Simulation summary

According to r2SCAN+rVV10, LaMg (110) with a cobalt disilicide (111) overlayer, fit 4 has an interface separation energy of 2.98 J/m², a shortest film–substrate distance of 2.50 angstrom and a contact potential difference Φ(CoSi₂) − Φ(LaMg) of 1.90 eV.
At the r²SCAN level, ZnRbP₃O₉ in R32 shows an avg. Bader vol. (Rb) of 27.3 Å3, an avg. Bader vol. (Zn) of 8.4 Å3, an avg. Bader vol. (P) of 3.0 Å3 and an avg. Bader vol. (O) of 16.9 Å3.